Calculated properties

AlFe2Mn (space group I4mm, #107) by r²SCAN -> magnetic moment 0.00 μB/formula unit
Mn3FeCu3O8 (space group P-1) by r²SCAN -> magnetic moment 0.16 μB/formula unit
IBr (space group Pnma) by r²SCAN+D4 -> magnetic moment 0.00 μB/formula unit
Te7Ti3 (space group R-3m, #166) by r²SCAN+rVV10 (remark: the magnetic order is undecided) -> magnetic moment 0.25 μB/formula unit
Ni2Se3Ta (space group P21/m, #11) by r²SCAN+rVV10 (remark: the magnetic order is undecided) -> magnetic moment 0.00 μB/formula unit
Co2S4Zn (space group Fd-3m, #227) by r²SCAN -> magnetic moment 0.00 μB/formula unit
Re3Se2Te4 (space group P-6m2) by LDA -> magnetic moment 0.00 μB/formula unit
As4CaMnNi4 (space group I-4m2, #119) by r²SCAN+rVV10 -> magnetic moment 0.00 μB/formula unit
Bi2O3 (space group Cmcm, #63) by HSE06 -> magnetic moment 0.00 μB/formula unit
CaIn2N4Sn (space group Pmn21, #31) by r²SCAN+rVV10 -> magnetic moment 0.00 μB/formula unit
orthorhombic AlO3Tm by r²SCAN (remark: 4f moments left out) -> magnetic moment 0.00 μB/formula unit
Th3P4-type Ti3N4 (space group I-43d) by r²SCAN -> magnetic moment 0.00 μB/formula unit